First-principles data

* rhombohedral Ni₃S₂: PBE+U spin moment at the Ni site 1.03 μ_B